Simulation summary

When ScB2YN4 (space group Pmm2) is calculated with PBEsol, the unit cell volume is 81.54 Å³ and the number of atoms in the cell is 8.

We ran rVV10 on Mo2S3Se3Ta (space group Cm) and found that its unit cell volume is 365.8 Å³, its number of atoms in the cell is 18 and its volume per atom is 20.32 Å³.

We ran r²SCAN+rVV10 on AlPb3 (space group Pm-3m) and found that its cell volume (Z = 1) is 112.7 Å³.

We ran PET-OMat-S (machine-learned potential) on Fe2InTm (space group Fm-3m) and found that its volume of the unit cell (16 atoms) is 275.4 Å³.

When CuHfS3Sn (space group Pmma) is calculated with r²SCAN+rVV10, the cell volume V is 253.4 Å³ and the number of formula units Z is 2.

When CoMo4NiW4 (space group P1) is calculated with EAM (force field), the unit cell volume is 152.3 Å³ and the number of atoms in the cell is 10.

When 1T-SiTe2 (space group P-3m1) is calculated with r²SCAN+SOC, the unit cell volume is 88.35 Å³ and the number of atoms in the cell is 3.

We ran MACE-MPA-0 (machine-learned potential) on CsOSY (space group Pmm2) and found that its volume of the conventional unit cell (Z = 1) is 123.2 Å³.

We ran PET-OMat-S (machine-learned potential) on Ag2CuSn (space group Pmmm) and found that its unit cell volume (4 atoms) is 71.53 Å³ and its volume per atom is 17.88 Å³.

We ran r2SCAN on Ba2EuCmO6 (space group Fm-3m) and found that its cell volume is 671.6 Å³ and its number of atoms in the cell is 40.

We ran r²SCAN+D3(BJ) on Ga2Mg6N (space group Fm-3m) and found that its unit cell volume (36 atoms) is 613.4 Å³.

We ran PET-OMat-S (machine-learned potential) on Si7Sn (space group Pm) and found that its conventional cell volume is 176.5 Å³ and its number of formula units Z is 1.

When FeTaTi2 (space group P4/mmm) is calculated with MACE-MPA-0 (machine-learned potential), the unit cell volume (Z = 1) is 61.12 Å³.

When BaPtTe3Zn (space group Pnma) is calculated with r2SCAN, the volume of the conventional unit cell is 751.9 Å³, the number of formula units Z is 4 and the volume per atom is 31.33 Å³.

When C3GeHf5Ta (space group P3m1) is calculated with r2SCAN, the volume of the conventional unit cell is 160.8 Å³ and the number of atoms in the cell is 10.

We ran r2SCAN on BiHg2N3Zr4 (space group P-3m1) and found that its conventional cell volume (Z = 1) is 169.9 Å³.